r²SCAN+rVV10 gives Ba3TiO5 (I4/mcm, tetragonal) a net moment per formula unit of 0.00 μB.
r²SCAN+U gives Cr(SO4)2 (P1, triclinic) a net moment per formula unit of 2.00 μB.
r²SCAN+rVV10 gives NaCaUCl6 (P3, trigonal) a net moment per formula unit of 0.00 μB.
DFT (r2SCAN) predicts that MgGdSc2Pt2 (C2/m, monoclinic) (remark: another spin order may be lower) has a net moment per formula unit of 7.54 μB.
r²SCAN+rVV10 predicts that InOCl (Pmmn) has a net moment per formula unit of 0.00 μB.
DFT (r2SCAN) gives TiTaN3 (Cmcm, orthorhombic) a net moment per formula unit of 0.00 μB.
DFT (r2SCAN) predicts that Mn2Pt3In2 (Cmm2, orthorhombic) has a net moment per formula unit of 0.00 μB.
DFT (PBEsol) gives Cu2Ga2O5 (R3m, rhombohedral) (remark: another spin order may be lower) a net moment per formula unit of 1.53 μB.
DFT (r2SCAN) gives Ni4Pd3Pt2 (C2/m) a net moment per formula unit of 5.52 μB.
DFT (r2SCAN) gives BaAuIn2 (Cmcm, orthorhombic) a net moment per formula unit of 0.00 μB.
OFR2 gives CrPt6Pb (P4/mmm, tetragonal) (remark: another spin order may be lower) a net moment per formula unit of 2.98 μB.
DFT (r2SCAN) gives RbPaV2O7 (P4/mmm) a net moment per formula unit of 0.00 μB.